Calculations on Hf1 Se1 Te1 (P3m1) with PBE+D3(BJ) yield a volume of the conventional unit cell of 79.45 Å³, a number of formula units Z of 1 and a volume per atom of 26.48 Å³.
With PET-MAD-S 1.6 (machine-learned potential), we obtain for ilmenite-type magnesium metastannate (R-3) a volume of the conventional unit cell (hexagonal axes) of 338.9 Å³ and a number of formula units Z of 6.
With r²SCAN+SOC, we obtain for MgNbN2 (R-3m) a volume of the conventional unit cell (hexagonal axes, Z = 3) of 125.2 Å³.
Calculations on NiZn3 intermetallic (I4/mmm) with PET-OMat-S (machine-learned potential) yield a volume of the conventional unit cell (Z = 2) of 105.1 Å³.
With r2SCAN, we obtain for CeFe9Si4 (I4/mcm) a volume of the conventional unit cell of 740.9 Å³ and a number of atoms in the cell of 56.
With r2SCAN, we obtain for the indium titanium tin fluoride InTi8Sn7F48 (P4/mmm) a volume of the conventional unit cell (Z = 2) of 2467 Å³.
Calculations on Co2Cu2Al (I4/mmm) with PET-OMat-S (machine-learned potential) yield a volume of the conventional unit cell of 115.5 Å³ and a number of atoms in the cell of 10.
With PBEsol, we obtain for C3 Si2 (I4_1/amd) a volume of the conventional unit cell of 185.0 Å³ and a number of atoms in the cell of 20.
Calculations on the strontium tin selenide SrSnSe2 (Pmc2_1) with vdW-DF yield a volume of the conventional unit cell (Z = 2) of 256.3 Å³.
With SevenNet-l3i5 (machine-learned potential), we obtain for TaNbCN (R3m) a volume of the conventional unit cell (hexagonal axes) of 134.6 Å³ and a number of atoms in the cell of 12.
With r²SCAN+rVV10, we obtain for the thallium mercury iodide TlHgI (P4/nmm) a volume of the conventional unit cell of 207.8 Å³ and a number of formula units Z of 2.
Calculations on CdS (P63mc) with PBE yield a volume of the conventional unit cell (Z = 6) of 310.9 Å³ and a volume per atom of 25.91 Å³.
With PBEsol, we obtain for Al1 Mg3 O8 Sc1 Si1 (Cm) a volume of the conventional unit cell (28 atoms) of 291.1 Å³.
With MEAM (force field), we obtain for CoV intermetallic (Pm-3m) a volume of the conventional unit cell (Z = 1) of 22.66 Å³.
Calculations on Co1 P2 Rb1 S2 Zr3 (R-3m) with r2SCAN yield a volume of the conventional unit cell (hexagonal axes, 54 atoms) of 1053 Å³.
With r²SCAN+rVV10, we obtain for Mn3Se2S (Cmcm) a volume of the conventional unit cell (Z = 4) of 444.7 Å³.
Calculations on the gallium aluminum phosphide GaAlP2 (P-4m2) with PBEsol yield a volume of the conventional unit cell of 81.16 Å³ and a number of formula units Z of 1.
Calculations on NaCl-type tin selenide with PBEsol yield a volume of the conventional unit cell of 210.4 Å³ and a number of formula units Z of 4.
With r2SCAN, we obtain for YbCoIn5 intermetallic (P4/mmm) a volume of the conventional unit cell (7 atoms) of 153.5 Å³.
With optB88-vdW, we obtain for ordered W0.75Mo0.25S2 (Imm2) a volume of the conventional unit cell (24 atoms) of 439.1 Å³.
Calculations on As1 In4 P2 Sb1 (R3m) with PET-MAD-S 1.6 (machine-learned potential) yield a volume of the conventional unit cell (hexagonal axes) of 683.8 Å³, a number of atoms in the cell of 24 and a volume per atom of 28.49 Å³.
With PBEsol, we obtain for SrClI (P4/nmm) a volume of the conventional unit cell (6 atoms) of 182.6 Å³.
Calculations on teepleite (Na2H4BO4Cl) with mBEEF yield a volume of the conventional unit cell (24 atoms) of 248.5 Å³ and a volume per atom of 10.35 Å³.
Calculations on Ta2Pd intermetallic (I4/mmm) with HSE06 yield a volume of the conventional unit cell of 100.6 Å³ and a number of formula units Z of 2.
Calculations on Al2 N1 P1 (R3m) with PET-OMAD-S (machine-learned potential) yield a volume of the conventional unit cell (hexagonal axes) of 179.4 Å³ and a number of atoms in the cell of 12.
With r²SCAN+rVV10, we obtain for Al1 Na1 P2 S6 (P-31c) a volume of the conventional unit cell (20 atoms) of 416.0 Å³ and a volume per atom of 20.80 Å³.
With PET-OMat-S (machine-learned potential), we obtain for ordered CdS0.5Te0.5 (R3m) a volume of the conventional unit cell (hexagonal axes) of 744.2 Å³ and a number of atoms in the cell of 24.
Calculations on the hafnium zirconium carbide Hf2ZrC3 (Immm) with PET-OMAD-S (machine-learned potential) yield a volume of the conventional unit cell (12 atoms) of 148.9 Å³ and a volume per atom of 12.41 Å³.
With r2SCAN, we obtain for the strontium ruthenium silicide SrRu4Si2 (Cmmm) a volume of the conventional unit cell (14 atoms) of 228.6 Å³ and a volume per atom of 16.33 Å³.
Calculations on the iridium rhenium oxide Ir2ReO6 (P4_2/mnm) with PBEsol yield a volume of the conventional unit cell of 191.5 Å³, a number of formula units Z of 2 and a volume per atom of 10.64 Å³.
With BEEF-vdW, we obtain for UAu2 intermetallic (P6/mmm) (remark: not the ground state; doubtful) a volume of the conventional unit cell of 65.09 Å³ and a number of formula units Z of 1.
Calculations on Ag1 Cu2 Sc3 Se5 Te1 (P31m) with r2SCAN yield a volume of the conventional unit cell (12 atoms) of 273.6 Å³.